Computed values

| formula | symmetry | method | remark | result |
|---|---|---|---|---|
| Hf4Pt2NiPdGe4 | Cm, #8 | PET-OMat-S (machine-learned potential) | - | unit cell volume 452.4 Å³; number of atoms in the cell 24 |
| Ti3As4Se2S4 | P-3m1, #164 | r2SCAN meta-GGA | - | conventional cell volume (Z = 1) 292.8 Å³ |
| cassiterite (SnO2) | - | rigid-ion Morse (force field) | - | cell volume V (Z = 2) 71.80 Å³ |
| Zr4CSb2As | P-3m1, #164 | DFT (PBEsol) | - | volume of the conventional unit cell (8 atoms) 156.0 Å³ |
| Cs2SrCaBr6 | Fm-3m, #225 | MACE-MPA-0 (machine-learned potential) | - | cell volume (40 atoms) 1632 Å³; volume per atom 40.80 Å³ |
| RbNa2OCl | P4/mbm, #127 | r2SCAN meta-GGA | - | cell volume V 229.1 Å³; number of formula units Z 2 |
| UCuSb | P63/mmc | DFT (PBEsol) | doubtful: this method may have relaxed the cell to another structure than the given one | volume of the unit cell (Z = 2) 115.0 Å³; volume per atom 19.17 Å³ |
| MnCo4Al2In | Pmmm | SevenNet-l3i5 (machine-learned potential) | - | unit cell volume (8 atoms) 102.1 Å³; volume per atom 12.77 Å³ |
| NaAl2Ge | P4/nmm, #129 | r2SCAN meta-GGA | - | cell volume (Z = 4) 314.6 Å³; volume per atom 19.66 Å³ |
| NbAl3CN3 | P3m1, #156 | OFR2 | - | unit-cell volume 75.70 Å³; number of formula units Z 1 |
| spinel MgRh2O4 | - | r2SCAN+rVV10 | - | volume of the conventional unit cell 619.4 Å³; number of formula units Z 8 |
| Zn2Y | Fd-3m | r2SCAN meta-GGA | - | unit-cell volume 451.3 Å³; number of formula units Z 8; volume per atom 18.80 Å³ |
| C16H11IO | P1, #1 | r2SCAN+D3(BJ) | - | volume of the conventional unit cell (29 atoms) 315.5 Å³ |
| Zr3GeO8 | Pmm2, #25 | MACE-MPA-0 (machine-learned potential) | - | unit-cell volume 138.4 Å³; number of formula units Z 1 |
| Al3SbP2 | Cmc21 | r2SCAN+rVV10 | - | cell volume V (Z = 4) 550.1 Å³ |
| ZrTi2SSe5 | Cm, #8 | r2SCAN+D3(BJ) | - | volume of the unit cell 408.8 Å³; number of formula units Z 2; volume per atom 22.71 Å³ |